First-principles data

HSE06 predicts that the CoSi3P3(001) surface (P2_1, monoclinic) (top layer Si, then SiP, from the bulk band edges) has a VBM depth below vacuum of 5.50 eV.
GFN1-xTB (tight binding) gives ordered MoS1.5Se0.5 (P3m1, trigonal) (remark: doubtful: it relaxed to a cell whose proportions differ from the given one's by over 8%) an atomic volume of 18.4 Å³/atom.
r2SCAN gives K3MnCrO8 (R3m, rhombohedral) a B/G of 1.94, a longitudinal acoustic velocity of 4.25 km s⁻¹, a S-wave velocity VS of 2.35 km s⁻¹, a mean sound velocity vm of 2.62 km s⁻¹, a Debye temp. of 312 K and a minimum lattice contribution to the thermal conductivity of 0.80 W/m-K.
rev-vdW-DF2+U gives spinel MgV2O4 (Fd-3m, cubic) (+1.6% uniaxial strain along [001], other dimensions held) (remark: not the ground state) a net magnetic moment μ of 0.57 μB/atom.